DFT results

Ti2NbVSi4 (Pmmm) was studied in PET-OMAD-S (machine-learned potential), where its unit-cell volume (Z = 1) equals 113.4 Å³.
Ca2BeN2 (Ibam) was studied in r2SCAN+rVV10, where its unit-cell volume equals 242.0 Å³ and its number of atoms in the cell equals 20.
Pt3Cu (I4/mmm) was studied in HSE03, where its unit-cell volume (8 atoms) equals 115.6 Å³.
Tl9Te7 (C2/m) was studied in r2SCAN+rVV10, where its unit-cell volume (Z = 2) equals 1035 Å³ and its volume per atom equals 32.35 Å³.
tetragonal barium peroxide (I4/mmm) was studied in PET-MAD-S 1.6 (machine-learned potential), where its unit-cell volume (6 atoms) equals 98.94 Å³.
Within SevenNet-l3i5+D3(BJ) (machine-learned potential), magnesium orthogermanate (Mg2GeO4) (P-3m1) is found to have a unit-cell volume (Z = 2) of 155.0 Å³.
CaTlO3 (Pm-3m) was studied in MACE-MPA-0 (machine-learned potential), where its unit-cell volume equals 76.87 Å³ and its number of atoms in the cell equals 5.
Within revTPSS, ZrPd2Mg (Fm-3m) is found to have a unit-cell volume of 273.7 Å³ and a number of atoms in the cell of 16.